First-principles data

According to r2SCAN + SOC, p-type transport in B2 RuSi (remark: The undoped crystal's own electrons and holes change the coefficient by 10 μV/K or more up to 10²⁰ per cm³ at 300 K, up to 10²¹ at 600 K and up to 10²¹ at 900 K, and the second set's often at heavier doping and lower temperature too. Those values, of which some even have their sign reversed, hang on the overlap, and on giving electrons and holes the same relaxation time. HSE06 gives these bands no gap) has a S at carrier concentration 1e+18 cm⁻³ and T = 900 K of -9 μV/K, a S at carrier concentration 1e+19 cm⁻³ and T = 900 K of -9 μV/K, a S at carrier concentration 1e+20 cm⁻³ and T = 900 K of -8 μV/K and a S at carrier concentration 1e+21 cm⁻³ and T = 900 K of 0 μV/K.
At the HSE06 level, orthorhombic ScGe (space group No. 63) (+3% shear strain between [001] and [100]) shows a lowest ω_opt(Γ) (< 0 if imaginary) of 115.5 1/cm.